compound  symmetry  theory  cell volume V [Å³]  number of formula units Z  volume per atom [Å³]
BaLaNiO4  I4mm  r²SCAN+U  194.6  2  13.90